{"compound": "Yb2(C3H2O6)3·6H2O", "space_group": "R32", "method": "r2SCAN+rVV10", "energy above hull [meV/atom]": 62, "cohesive energy [eV/atom]": 4.79, "density [g/cm³]": 2.70, "formation energy with spin-orbit coupling [eV/atom]": -1.322}
{"compound": "tetragonal VCr7", "space_group": "I4/mmm, No. 139", "system": "at 4 GPa", "method": "r²SCAN", "volume [Å³/atom]": 11.4}
{"compound": "rhombohedral SrZn(SeO4)2", "space_group": "R-3, No. 148", "system": "hole transport", "method": "r2SCAN with spin–orbit coupling", "remark": "The holes are so heavy that they may hop rather than move in bands, which the calculation assumes", "Seebeck coefficient at 600 K (doping 1e+18 per cm³) [μV/K]": 868, "Seebeck coefficient at 600 K (doping 1e+19 per cm³) [μV/K]": 670, "Seebeck coefficient at 600 K (doping 1e+20 per cm³) [μV/K]": 471, "Seebeck coefficient at 600 K (doping 1e+21 per cm³) [μV/K]": 273}
{"compound": "Na7O2I3", "space_group": "Cmmm", "method": "r2SCAN+rVV10", "calculated band gap [eV]": 2.61}